Computed values

According to revPBE+D3, wurtzite ZnTe in P63mc has a unit cell volume (Z = 2) of 112.5 Å³.